First-principles data

## Sn2CGe [Pmn2_1]
PET-OMAD-S (machine-learned potential) results
cell volume (Z = 2): 170.0 Å³

## CdBe4S4Te [R3m]
MACE-MPA-0 (machine-learned potential) results
cell volume V (hexagonal axes, 30 atoms): 549.1 Å³
volume per atom: 18.30 Å³

## Mn5CoSiAs3 [Cmc2_1]
DFT-PBE results
conventional cell volume (Z = 4): 536.8 Å³
volume per atom: 13.42 Å³

## Mg2Pb3Se4Te [Imm2]
DFT-PBEsol results
volume of the unit cell: 691.5 Å³
number of atoms in the cell: 20

## Cd3ZnTe4 [R3m]
r²SCAN+rVV10 results
unit cell volume (hexagonal axes): 796.1 Å³
number of formula units Z: 3
volume per atom: 33.17 Å³

## VNiSi [P-62m]
SOGGA results
remark: not the ground state
cell volume: 106.3 Å³
number of formula units Z: 3

## CrCl [Fm-3m]
r²SCAN+U results
unit cell volume (Z = 4): 162.7 Å³
volume per atom: 20.34 Å³

## VMn3Sn2C2 [P3m1]
DFT-r2SCAN results
volume of the unit cell: 107.9 Å³
number of formula units Z: 1

## La3B2C2As2 [C2/m]
MACE-MPA-0 (machine-learned potential) results
volume of the conventional unit cell (18 atoms): 366.1 Å³

## lithium hexafluorophosphate (LiPF6) [R-3]
DFT-PBE results
unit cell volume (hexagonal axes, 24 atoms): 284.9 Å³

## half-Heusler MgCuSb
rSCAN results
cell volume: 236.9 Å³
number of atoms in the cell: 12
volume per atom: 19.74 Å³

## Sr3Y8CrF32 [P1]
r²SCAN0 results
unit cell volume: 587.8 Å³
number of formula units Z: 1
volume per atom: 13.36 Å³

## AgBeAlTe3 [Cm]
r²SCAN+rVV10 results
unit cell volume: 328.8 Å³
number of atoms in the cell: 12

## MgLiVO4 [Cmcm]
vdW-DF2 results
unit cell volume: 316.6 Å³
number of atoms in the cell: 28

## Mg2SnGeP4 [I-4]
DFT-r2SCAN results
unit-cell volume: 376.3 Å³
number of formula units Z: 2

## CsAu2In3 [P-3m1]
DFT-r2SCAN results
conventional cell volume (Z = 2): 377.0 Å³

## BeHCl [Cmc2_1]
r²SCAN+rVV10 results
unit cell volume: 170.2 Å³
number of atoms in the cell: 12
volume per atom: 14.18 Å³

## HgBiAs [P3m1]
r²SCAN+rVV10 results
unit cell volume: 82.17 Å³
number of atoms in the cell: 3
volume per atom: 27.39 Å³

## DyCu4In [F-43m]
DFT-r2SCAN results
volume of the conventional unit cell (24 atoms): 367.9 Å³
volume per atom: 15.33 Å³

## NbCuIn2 [P4/mmm]
DFT (LDA) results
volume of the unit cell (Z = 1): 68.15 Å³

## CsV2O5 [P4/n]
r²SCAN+U results
cell volume: 304.0 Å³
number of formula units Z: 2

## silver indium telluride chalcopyrite
HSE06+D3 results
unit cell volume: 517.1 Å³
number of formula units Z: 4
volume per atom: 32.32 Å³

## MgHg2Pb2S5 [Imm2]
DFT-HSE06 results
cell volume V (20 atoms): 574.6 Å³

## Cd4La3LuPd8 [R-3m]
DFT-r2SCAN results
unit-cell volume (hexagonal axes, Z = 3): 1024 Å³
volume per atom: 21.32 Å³